Computed values

When tetragonal Ca$_2$NSbZn (space group P4/mmm) is calculated with r²SCAN, the E$_{form}$ is -0.89 eV atom⁻¹. We ran r²SCAN on LaPdAs (space group F-43m) and found that its E$_{form}$ is -1.22 eV atom⁻¹. When GaSiO3 (space group P-31m) is calculated with r²SCAN, the E$_{form}$ is -2.29 eV atom⁻¹. When In15ReSe16S8 (space group P1) is calculated with r2SCAN+rVV10, the E$_{form}$ is -0.53 eV atom⁻¹. When HfCo2SiC (space group Cmcm) is calculated with r²SCAN, the E$_{form}$ is -0.50 eV atom⁻¹. When monoclinic P$_6$Sr$_3$UY$_2$ (space group C2/m) is calculated with r2SCAN+rVV10, the E$_{form}$ is -1.47 eV atom⁻¹. We ran HSE06 on cubic BeCu$_3$O$_4$ (space group P$\bar{4}$3m) and found that its E$_{form}$ is -0.82 eV atom⁻¹. We ran r²SCAN on CsCl-type PuRu (space group Pm$\bar{3}$m) and found that its E$_{form}$ is -0.23 eV atom⁻¹. When orthorhombic AsLaS (space group Pnma) is calculated with r²SCAN, the E$_{form}$ is -1.90 eV atom⁻¹. We ran r2SCAN+U on monoclinic AsFe$_2$MgO$_4$ (space group C2/c) and found that its E$_{form}$ is -1.44 eV atom⁻¹. When Li2CuFeO4 (space group P2/m) is calculated with r2SCAN+U, the E$_{form}$ is -1.62 eV atom⁻¹. When sillimanite (Al$_2$O$_5$Si) (space group Pnma) is calculated with r²SCAN, the E$_{form}$ is -3.20 eV atom⁻¹. When Al2O5Si (Pnma) is measured, the formation enthalpy is -2586.1 kJ/mol (sillimanite, 298 K, assessed for consistency with phase equilibria). When AgC2Sb (space group C2/m) is calculated with r2SCAN+rVV10, the E$_{form}$ is 0.05 eV atom⁻¹. When cubic In$_2$NTi$_6$ (space group Fm$\bar{3}$m) is calculated with vdW-DF-cx (remark: doubtful: it includes the strain energy of another functional's geometry), the E$_{form}$ is -0.65 eV atom⁻¹. When monoclinic CuMnNi$_4$ (space group P2$_1$/m) is calculated with r²SCAN, the E$_{form}$ is -0.07 eV atom⁻¹. We ran r2SCAN+rVV10 on orthorhombic GeSe$_2$Th$_3$ (space group Immm) and found that its E$_{form}$ is -1.53 eV atom⁻¹.